DFT results

compound	symmetry	functional	result
cubic CsZnBr₃	Pm3̄m	r2SCAN+rVV10	unit cell volume (Z = 1) 145.8 Å³; volume per atom 29.15 Å³
ScHfAu4Si2	Amm2	HSE	volume of the unit cell (16 atoms) 279.4 Å³